First-principles data

Crystal & Space group & Method & Result \\
\hline
CsK$_2$I$_3$ & P-3m1 & GGA-PBEsol & conventional cell volume (Z = 1) 282.4 Å³ \\
cubic sodium selenoantimonate & - & r²SCAN & conventional cell volume (Z = 2) 421.4 Å³ \\
Al$_2$SiO$_5$ & C2/c & PET-OMat-S (machine-learned potential) & conventional cell volume (32 atoms) 278.2 Å³ \\
ZnSiCS & R3m & PBE+D3(BJ) & conventional cell volume (hexagonal axes, 12 atoms) 185.3 Å³; volume per atom 15.44 Å³ \\
Y2VO4(PO4) & I-4m2 & r²SCAN & conventional cell volume 304.1 Å³; number of atoms in the cell 24; volume per atom 12.67 Å³ \\
Ni$_4$Ge & P-1 & r²SCAN & conventional cell volume (10 atoms) 109.6 Å³; volume per atom 10.96 Å³ \\
BaSrZr$_2$O$_6$ & Cmmm & SevenNet-0 (machine-learned potential) & conventional cell volume 299.3 Å³; number of formula units Z 2 \\
NbRuAl & P-6m2 & SCAN & conventional cell volume 46.18 Å³; number of formula units Z 1; volume per atom 15.39 Å³ \\
SnGeSeTe & R3m & MACE-MPA-0 (machine-learned potential) & conventional cell volume (hexagonal axes, 12 atoms) 343.5 Å³; volume per atom 28.62 Å³ \\
BaMgLaTaO$_6$ & F-43m & r²SCAN & conventional cell volume 521.4 Å³; number of formula units Z 4 \\
Zr$_6$Ti$_4$CuAg & I4/mmm & MACE-MPA-0 (machine-learned potential) & conventional cell volume 475.9 Å³; number of atoms in the cell 24 \\
FrNbS$_3$ & Pnma & r2SCAN+rVV10 & conventional cell volume 598.0 Å³; number of atoms in the cell 20 \\